| compound | space group | theory | net magnetic moment μ [μB/atom] |
|---|---|---|---|
| CsTa(PO4)2 | P-3 | r2SCAN+rVV10 | 0.00 |